Calculated properties

DFT-PBE gives Ca₄SbBiO [I4mm] a unit cell volume of 371.6 Å³, a number of formula units Z of 2 and a volume per atom of 26.54 Å³.
rVV10 gives Pb₂Sn₂S₃Te [Amm2] a unit cell volume of 450.9 Å³ and a number of formula units Z of 2.
PET-MAD-S 1.6 (machine-learned potential) predicts that W₆C₅ [C2/m] has a unit cell volume (Z = 2) of 237.5 Å³.
DFT-r2SCAN predicts that RhNb₃S₆ [P6₃22] has a unit cell volume of 349.2 Å³ and a number of formula units Z of 2.
DFT-r2SCAN gives SrCuC [P1] a unit cell volume of 1120 Å³ and a number of atoms in the cell of 63.
PET-OMAD-S (machine-learned potential) gives Ga [Cmce] a unit cell volume (8 atoms) of 152.7 Å³.
MACE-MPA-0+D3(BJ) (machine-learned potential) gives Ca₃Mg₂Cu₂P₄ [P-3m1] a unit cell volume (Z = 1) of 207.1 Å³.
DFT-r2SCAN gives Rh2In2Sn [P-3m1] a unit cell volume of 95.65 Å³ and a number of atoms in the cell of 5.